First-principles data

Task: estimate the HSE06 result for scandium-site titanium in amorphous Sc2O3 (average over sites) (remark: this method missed its lab check; a learned potential made the glass).
Answer: E_t − E_V, vertical transition +1 → 0 4.90 eV, vertical charge transition level below the CBM, charge +1 to 0 0.59 eV, E_t − E_V, vertical transition 0 → +1 2.44 eV, vertical charge transition level below the CBM, charge 0 to +1 3.05 eV, E_t − E_V, vertical transition -1 → 0 3.75 eV and vertical charge transition level below the CBM, charge -1 to 0 1.73 eV

Q: What does HSE06 give for oxygen-site iodine in amorphous ZrO2 (average over sites) (remark: this method missed its lab check; a learned potential made the glass; only 3 of 6 sites gave a value)?
A: The E_t − E_V, vertical transition 0 → +1 is 3.60 eV and the vertical charge transition level below the CBM, charge 0 to +1 is 1.68 eV.